DFT results

Pb6YTe7 in No. 148 by r2SCAN+rVV10 -> net magnetization 0.0 μB per atom
Ba4TiRuO8 in Cmmm, on the lattice of Sr4TiRuO8 by r2SCAN-L -> net magnetization 0.1 μB per atom
Fe4Ni4Rh5 in No. 87 by r²SCAN -> net magnetization 1.5 μB per atom
Ba2FeTaO6 in P4/mmm by HSE12s (remark: not the ground state) -> net magnetization 0.5 μB per atom
Ca2Cu3 in No. 63 by r²SCAN -> net magnetization 0.0 μB per atom
Ba2LaAg5S6 in No. 12 by r²SCAN -> net magnetization 0.0 μB per atom
Zr2VFe3 in R-3m, spins parallel by PBEsol+SOC -> net magnetization 0.3 μB per atom
MnHgCl2 in No. 12, +2.4% biaxial strain in the (010) plane, other dimensions held by SOGGA11-X -> net magnetization 0.0 μB per atom
YRh36Sn23 in No. 146 by r²SCAN -> net magnetization 0.0 μB per atom
Ba2ZnO3 in No. 15 by r²SCAN -> net magnetization 0.0 μB per atom
Ba2Pb2Cu2TaO8Cl in No. 123 by r²SCAN -> net magnetization 0.0 μB per atom
MnNi2SnN in No. 123 by MS0 -> net magnetization 0.5 μB per atom